{"formula": "SrTlIn2", "sg": "P4/mmm, no. 123", "xc": "r2SCAN+rVV10", "net moment [μB per formula unit]": 0.00}